Calculations on Pb3Hg3SeTe5 (Cm) with PBEsol yield a harmonic mean of the directional hole effective masses of 0.452 mₑ.
Calculations on C10H10O2S2 (C2/c) (+1.5% biaxial strain in the (010) plane) with HSE06+D3 (remark: doubtful) yield a harmonic mean of the directional hole effective masses of 3.757 mₑ.
With r2SCAN, we obtain for SrS3 (Aea2) (+2.4% biaxial strain in the (001) plane) a harmonic mean of the directional hole effective masses of 0.746 mₑ, a strain energy Es of 5.060 meV per atom and a mean in-plane stress (negative in compression) of 1.412 GPa.
With PBEsol, we obtain for Cs6OS2 (P-3m1) (remark: doubtful) a harmonic mean of the directional hole effective masses of 1.645 mₑ.
With PBEsol, we obtain for AlIn3S4Se2 (Cm) a harmonic mean of the directional hole effective masses of 0.748 mₑ, an arithmetic mean of the Voigt and Reuss shear moduli of 12.00 GPa, an E_Hill of 30.02 GPa, a largest normal-mode wavenumber at the simulation cell's Brillouin-zone center of 449.9 cm-1, a mixing enthalpy with respect to I41md In2S2Se and I41md Al2S2Se of -3.290 meV per atom and a Poisson's ratio (Voigt–Reuss–Hill average) of 0.251.
With MS-B86bl, we obtain for Zr2PdS6 (P-1) (on the lattice of Ti2PdS6) (remark: doubtful: the gap is so narrow that the bands may be inverted) a harmonic mean of the directional hole effective masses of 0.727 mₑ.
With mTASK, we obtain for a 2D sheet of WMoS3Se (-2% uniaxial strain in its plane, at right angles to a shortest lattice vector) a harmonic mean of the directional hole effective masses of 0.451 mₑ.
Calculations on C4H10Br2CuN10 (P-1) with HSEsol (remark: doubtful) yield a harmonic mean of the directional hole effective masses of 4.760 mₑ.
With r2SCAN, we obtain for In5P2As3 (C2) a harmonic mean of the directional hole effective masses of 0.083 mₑ.
With rVV10, we obtain for C2H6Cl5SeTa (Cmc21) (+1% biaxial strain in the (001) plane) a harmonic mean of the directional hole effective masses of 3.747 mₑ, a strain energy Es of 0.216 meV per atom and a mean in-plane stress (negative in compression) of 0.202 GPa.
With LDA, we obtain for Ba2SiO4 (P21/m) (remark: doubtful) a harmonic mean of the directional hole effective masses of 4.243 mₑ.
With r2SCAN, we obtain for MgHCl (P63/mmc) a harmonic mean of the directional hole effective masses of 0.872 mₑ.
With vdW-DF, we obtain for ZrHf2S2Se4 (P3m1) a harmonic mean of the directional hole effective masses of 0.295 mₑ.
Calculations on Ag2GaScS4 (I-4) with r2SCAN yield a harmonic mean of the directional hole effective masses of 2.157 mₑ.
With r²SCAN+D4, we obtain for C15H7Cl2N4O2 (P21/c) (at 2 GPa) a harmonic mean of the directional hole effective masses of 0.837 mₑ.
Calculations on CsRbAu2F8 (Imm2) with WC yield a harmonic mean of the directional hole effective masses of 2.328 mₑ and a largest normal-mode wavenumber at the simulation cell's Brillouin-zone center of 573.5 cm-1.